Computed values

Formula & Space group & System & expt. & Method & Result \\
\hline
Tl2Ag2SnTe4 & P2/c & - & - & r2SCAN+rVV10 & crystallographic density D$_x$ 7.29 g/cc; ΔE vs. competing phases 31 meV atom⁻¹; cohesion energy 2.93 eV/atom \\
CsAgHg$_2$I$_6$ & P1 & no spin & - & r2SCAN+rVV10 & crystallographic density D$_x$ 5.71 g/cc; cohesion energy 2.04 eV/atom \\
CaSnS$_2$ & R$\bar{3}$m & - & - & vdW-DF3-opt2 & crystallographic density D$_x$ 3.87 g/cc \\
Ba2La2Mn4O11 & Cmmm & - & - & r2SCAN meta-GGA & crystallographic density D$_x$ 6.46 g/cc; cohesion energy 5.78 eV/atom \\
ferrous chloride & C2/m & - & FeCl2 (CdCl2 type, R-3m): density 3.16 g/cm³ (artificial material) & r2SCAN+U+rVV10 & crystallographic density D$_x$ 3.25 g/cc \\
Ca$_4$CrSe$_5$ & C2/m & - & - & r2SCAN+rVV10 & crystallographic density D$_x$ 4.15 g/cc; ΔE vs. competing phases 58 meV atom⁻¹; cohesion energy 4.57 eV/atom \\
Eu3SbN & Pm-3m & - & - & r2SCAN meta-GGA & crystallographic density D$_x$ 7.79 g/cc; cohesion energy 4.01 eV/atom; DOS at E$_F$ 0.60 per eV per atom \\
Ca3SbN & R-3m & - & - & r2SCAN meta-GGA & crystallographic density D$_x$ 3.60 g/cc; ΔE vs. competing phases 34 meV atom⁻¹; cohesion energy 3.98 eV/atom \\
TiIn & P4/mmm & - & - & r2SCAN meta-GGA & crystallographic density D$_x$ 7.13 g/cc; cohesion energy 3.80 eV/atom \\
RbPtAuS2 & C2/m & - & - & r2SCAN+rVV10 & crystallographic density D$_x$ 7.37 g/cc; ΔE vs. competing phases 9 meV atom⁻¹; cohesion energy 4.11 eV/atom \\
AgMnRuBr$_6$ & P312 & - & - & r2SCAN+U+rVV10 & crystallographic density D$_x$ 5.30 g/cc \\
KRuF6 & R-3m & - & - & r2SCAN meta-GGA & crystallographic density D$_x$ 3.54 g/cc; ΔE vs. competing phases -162 meV atom⁻¹ \\
Th$_5$Sc$_2$Ir$_3$ & P4/mbm & - & - & r2SCAN meta-GGA & crystallographic density D$_x$ 11.40 g/cc; ΔE vs. competing phases 127 meV atom⁻¹; cohesion energy 6.52 eV/atom; DOS at E$_F$ 0.81 per eV per atom \\
K$_2$BaSiTe$_4$ & I$\bar{4}$2m & - & - & r2SCAN+rVV10 & crystallographic density D$_x$ 4.37 g/cc; ΔE vs. competing phases 23 meV atom⁻¹; cohesion energy 3.46 eV/atom \\
Cs$_3$AuCl$_2$ & P4/mmm & - & - & r2SCAN meta-GGA & crystallographic density D$_x$ 5.03 g/cc; ΔE vs. competing phases 7 meV atom⁻¹; cohesion energy 2.96 eV/atom \\
Fe2NiP & I-4 & - & - & DFT (PBE) & crystallographic density D$_x$ 7.57 g/cc; ΔE vs. competing phases -1 meV atom⁻¹; cohesion energy 4.91 eV/atom; DOS at E$_F$ 0.72 per eV per atom \\
GeSb$_2$O$_6$ & P312 & - & - & r2SCAN meta-GGA & crystallographic density D$_x$ 6.16 g/cc; ΔE vs. competing phases 92 meV atom⁻¹; cohesion energy 4.40 eV/atom \\
Y$_2$NPo & R$\bar{3}$m & - & - & r2SCAN+rVV10 & crystallographic density D$_x$ 7.68 g/cc; ΔE vs. competing phases 201 meV atom⁻¹; cohesion energy 5.41 eV/atom; DOS at E$_F$ 0.44 per eV per atom \\
LaCeRu4 & F-43m & - & - & r2SCAN meta-GGA & crystallographic density D$_x$ 10.36 g/cc; cohesion energy 5.70 eV/atom; DOS at E$_F$ 0.62 per eV per atom \\
Ba$_2$SrSi & P4/nmm & - & - & r2SCAN meta-GGA & crystallographic density D$_x$ 3.65 g/cc; cohesion energy 2.94 eV/atom \\
Tl$_2$MnVI$_6$ & R$\bar{3}$ & - & - & r2SCAN+U & crystallographic density D$_x$ 5.72 g/cc; ΔE vs. competing phases 76 meV atom⁻¹ \\
rubidium hydride & Pm$\bar{3}$m & - & RbH (Fm-3m): cohesive energy 1.82 eV per atom; RbH (cubic, Fm-3m): density 2.6 g/cm³ (298 K) & r2SCAN meta-GGA & crystallographic density D$_x$ 3.16 g/cc; ΔE vs. competing phases 36 meV atom⁻¹; cohesion energy 1.76 eV/atom \\
SrPd$_5$Si$_3$ & Cmcm & - & - & DFT-LDA & crystallographic density D$_x$ 7.83 g/cc; DOS at E$_F$ 0.37 per eV per atom \\
TiMn2Si6 & C222 & - & - & DFT (PBE) & crystallographic density D$_x$ 4.87 g/cc; ΔE vs. competing phases 72 meV atom⁻¹; cohesion energy 4.87 eV/atom \\
Cs4EuBeTe4 & I222 & - & - & DFT (PBE) & crystallographic density D$_x$ 4.27 g/cc; ΔE vs. competing phases 34 meV atom⁻¹; cohesion energy 2.82 eV/atom \\
KCoF3 & I4/mcm & - & KCoF3 (cubic perovskite, Pm-3m): density 3.821 g/cm³ (298 K, X-ray density) & r2SCAN meta-GGA & crystallographic density D$_x$ 3.88 g/cc; ΔE vs. competing phases 18 meV atom⁻¹; cohesion energy 4.25 eV/atom \\
potassium iodate & Pnma & - & KIO3 (monoclinic): density 3.93 g/cm³ (305 K) & r2SCAN meta-GGA & crystallographic density D$_x$ 3.78 g/cc; ΔE vs. competing phases 30 meV atom⁻¹; cohesion energy 3.09 eV/atom \\
HfWSi & Pnma & - & - & r2SCAN meta-GGA & crystallographic density D$_x$ 13.15 g/cc; cohesion energy 6.99 eV/atom; DOS at E$_F$ 0.36 per eV per atom \\
NiNb$_3$Se$_6$ & P6$_3$22 & - & - & DFT (PBE) & crystallographic density D$_x$ 6.78 g/cc; ΔE vs. competing phases 4 meV atom⁻¹; cohesion energy 4.93 eV/atom; DOS at E$_F$ 0.46 per eV per atom \\
ordered Zr$_{0.25}$Ti$_{0.75}$Fe$_2$Si & Pm$\bar{3}$m & - & - & r2SCAN meta-GGA & crystallographic density D$_x$ 7.08 g/cc; cohesion energy 5.18 eV/atom \\
NaBiSe$_2$ & R$\bar{3}$m & - & NaBiSe2 (NaCl type, disordered cations, Fm-3m): density 6.4 g/cm³ (powder, pycnometer) & r2SCAN+rVV10 & crystallographic density D$_x$ 6.16 g/cc; ΔE vs. competing phases -77 meV atom⁻¹; cohesion energy 3.12 eV/atom \\
FeGeF$_8$ & Pmn2$_1$ & - & - & r2SCAN+U+rVV10 & crystallographic density D$_x$ 3.93 g/cc; ΔE vs. competing phases 47 meV atom⁻¹ \\